[PBE] hexagonal Gd3Sc3Pd2Ag (P-62m): unit cell volume (9 atoms) = 217.8 Å³
[LDA] trigonal Cs2AgCoCl6 (P-3m1): unit cell volume = 250.4 Å³, number of atoms in the cell = 10
[r²SCAN] cubic Na6VH8 (Fm-3m): unit cell volume (60 atoms) = 809.4 Å³
[r2SCAN+U] Ba2La4CuPtO10 (Cmmm): unit-cell volume = 558.7 Å³, number of atoms in the cell = 36
[PBEsol+D3(BJ)] spinel cadmium indate: volume of the conventional unit cell (Z = 8) = 779.4 Å³, volume per atom = 13.92 Å³
[PET-OMat-S+D3(BJ) (machine-learned potential)] trigonal W2S3Se (P3m1): cell volume = 109.1 Å³, number of formula units Z = 1, volume per atom = 18.18 Å³
[PBEsol] rock-salt AlAs (Fm-3m): unit cell volume = 145.0 Å³, number of atoms in the cell = 8, volume per atom = 18.13 Å³
[PET-OMat-S (machine-learned potential)] tetragonal Sc2HfZnN (P4/mmm): unit cell volume = 84.71 Å³, number of atoms in the cell = 5